Calculated properties

Within r2SCAN, Y3MgAlS7 (P63) is found to have a dominant Raman mode frequency of 119 cm-1, an area percentage of the strongest Raman peak of 19, a scattering efficiency of the strongest Raman-active phonon of 200 ×10⁻⁹ per cm per sr, a total Raman scattering efficiency of 1100 ×10⁻⁹ per cm per sr and an average electronic contribution to the dielectric constant of 6.06.
ZnBe3O4 (I-42m) was studied in r2SCAN, where its dominant Raman mode frequency equals 662 cm-1, its area percentage of the strongest Raman peak equals 50, its scattering efficiency of the strongest Raman-active phonon equals 23 ×10⁻⁹ per cm per sr, its total Raman scattering efficiency equals 47 ×10⁻⁹ per cm per sr and its average electronic contribution to the dielectric constant equals 3.25.
RbMgPO4·6H2O (Pmn21) was studied in r2SCAN+rVV10 and r2SCAN, where its dominant Raman mode frequency equals 3311 cm-1, its area percentage of the strongest Raman peak equals 28, its scattering efficiency of the strongest Raman-active phonon equals 66 ×10⁻⁹ per cm per sr, its total Raman scattering efficiency equals 240 ×10⁻⁹ per cm per sr and its average electronic contribution to the dielectric constant equals 2.27.
Y2In2SeS3 (P3m1) was studied in r2SCAN+rVV10 and r2SCAN, where its dominant Raman mode frequency equals 201 cm-1, its area percentage of the strongest Raman peak equals 37, its scattering efficiency of the strongest Raman-active phonon equals 730 ×10⁻⁹ per cm per sr, its total Raman scattering efficiency equals 2000 ×10⁻⁹ per cm per sr and its average electronic contribution to the dielectric constant equals 7.92.
Within r2SCAN, strontium vanadate fluorapatite (Sr5V3O12F) is found to have a dominant Raman mode frequency of 876 cm-1, an area percentage of the strongest Raman peak of 26, a scattering efficiency of the strongest Raman-active phonon of 120 ×10⁻⁹ per cm per sr, a total Raman scattering efficiency of 460 ×10⁻⁹ per cm per sr and an average electronic contribution to the dielectric constant of 3.21.
Pb2(BO3)Br (P321) was studied in r2SCAN, where its dominant Raman mode frequency equals 73 cm-1, its area percentage of the strongest Raman peak equals 51, its scattering efficiency of the strongest Raman-active phonon equals 380 ×10⁻⁹ per cm per sr, its total Raman scattering efficiency equals 750 ×10⁻⁹ per cm per sr and its average electronic contribution to the dielectric constant equals 4.00.
Within r2SCAN, CaNb4O11 (P6322) is found to have a dominant Raman mode frequency of 153 cm-1, an area percentage of the strongest Raman peak of 19, a scattering efficiency of the strongest Raman-active phonon of 290 ×10⁻⁹ per cm per sr, a total Raman scattering efficiency of 1500 ×10⁻⁹ per cm per sr and an average electronic contribution to the dielectric constant of 5.51.
Lu2(CN2)3 (R32) was studied in r2SCAN, where its dominant Raman mode frequency equals 172 cm-1, its area percentage of the strongest Raman peak equals 26, its scattering efficiency of the strongest Raman-active phonon equals 240 ×10⁻⁹ per cm per sr, its total Raman scattering efficiency equals 920 ×10⁻⁹ per cm per sr and its average electronic contribution to the dielectric constant equals 3.65.